CdIn2GeN4 (I-42m) was studied in AMSET without the carriers' screening of phonons (r2SCAN's bands fitted to HSE06's, with spin-orbit coupling), where its mobility of electrons at 600 K by AMSET equals 342 cm²/(V s), its peak power factor with electrons at 600 K by AMSET equals 5.1 μW/(cm K²), its Seebeck coefficient with 10¹⁹ electrons per cm³ at 600 K by AMSET equals -130 μV/K, its peak figure of merit with electrons at 600 K for an assumed lattice equals 0.25, its mobility of electrons at 600 K by AMSET along the second-best axis equals 318 cm²/(V s) and its rate at which polar phonons scatter electrons in the pure crystal at 600 K equals 35.3 per ps. α-mercuric sulfide (P3_121) (temperature: 600, bands: hse06, carriers: electrons, doping: 19) was studied in AMSET without the carriers' screening of phonons (r2SCAN's bands fitted to HSE06's, with spin-orbit coupling), where its mobility of electrons at 600 K by AMSET equals 14 cm²/(V s), its mobility of electrons at 600 K by AMSET along the second-best axis equals 10 cm²/(V s), its share of polar phonons in the pure crystal's scattering of electrons at 600 K equals 98 %, its rate at which polar phonons scatter electrons in the pure crystal at 600 K equals 242.9 per ps, its mobility with 10¹⁹ electrons per cm³ at 600 K by AMSET equals 13 cm²/(V s) and its conductivity with 10¹⁹ electrons per cm³ at 600 K by AMSET equals 21 S/cm.